PBEsol gives Cu$_{2}$GeSSe$_{2}$ [Cmc2$_{1}$] ((010)-plane biaxial strain: -1.2%) a softest optical mode frequency at q = 0 (negative if unstable) of 47.59 cm^-1.
PBEsol gives Ta3W6NbNi2 [Immm] (on the lattice of Ta3W6NbMo2) a softest optical mode frequency at q = 0 (negative if unstable) of 101.4 cm^-1.
HSE06 gives ZrAg$_{5}$O$_{3}$ [P31m] a softest optical mode frequency at q = 0 (negative if unstable) of 46.08 cm^-1.
vdW-DF3-opt1 predicts that IrPt$_{2}$Al$_{2}$ [P$\bar{3}$m1] has a softest optical mode frequency at q = 0 (negative if unstable) of 116.0 cm^-1.